Simulation summary

At the SevenNet-l3i5 (machine-learned potential) level, Ba2SbZnN (P4/mmm) shows an average volume per atom of 31 Å³/atom.

At the r2SCAN+rVV10 level, scandium sesquiselenide (Immm) shows an average volume per atom of 24 Å³/atom.

At the r2SCAN meta-GGA level, GaPt2Sr (R-3m) shows an average volume per atom of 19 Å³/atom.

According to BLYP, PbGe3 (P-4m2) has an average volume per atom of 31 Å³/atom.

At the PET-OMat-S (machine-learned potential) level, MgPb4Se2Te3 (I4mm) shows an average volume per atom of 32 Å³/atom.

According to r2SCAN meta-GGA, GAG (Ia-3d) has an average volume per atom of 11 Å³/atom.

According to r2SCAN+rVV10, C8H10N2O7S (P-1) has an average volume per atom of 10 Å³/atom.

At the r2SCAN+D3(BJ) level, ordered In0.25Ga0.75Te0.5Se0.5 (Cm) (uniaxially strained by -2% along [010]) shows an average volume per atom of 28 Å³/atom.

At the PET-OMat-S (machine-learned potential) level, TiAl3-type Pd3In (I4/mmm) (+2.25% uniaxial strain along [110]) shows an average volume per atom of 17 Å³/atom.

At the DFT (PBEsol) level, AlHfPd2 (P63/mmc) shows an average volume per atom of 17 Å³/atom.

According to PET-OMat-S (machine-learned potential), Mg4MnSe4Te (I-4) has an average volume per atom of 28 Å³/atom.

At the rev-vdW-DF2 level, Cl6GaNb2 (C2/m) shows an average volume per atom of 23 Å³/atom.